First-principles data

According to PBEsol, Sr4Au3Sn (space group Pmm2) has a conventional cell volume (Z = 1) of 238.3 Å³ and a volume per atom of 29.79 Å³.